Computed values

| crystal | space group | functional | wavenumber shift per unit pressure of the highest-lying mode [cm-1/GPa] | Grueneisen coefficient of the highest-lying vibrational mode | lowest mode Grüneisen parameter γi, excluding modes below 50 cm-1 | volumetric elastic modulus [GPa] |
|---|---|---|---|---|---|---|
| HfCr2 | Fd-3m | DFT-r2SCAN | 7.0 | 1.31 | 1.31 | 62 |